DFT results

DFT-r2SCAN gives Zr4As3 [I-43d] a 4d-projected electron count per Zr site in the occupied bands of 3.2, a DOS-weighted average of E − EF over occupied Zr 4d states of -2.68 eV, a 4s-projected electron count per As site in the occupied bands of 1.5, a DOS-weighted average of E − EF over occupied As 4s states of -12.06 eV, a 4p-projected electron count per As site in the occupied bands of 3.7 and a DOS-weighted average of E − EF over occupied As 4p states of -4.20 eV.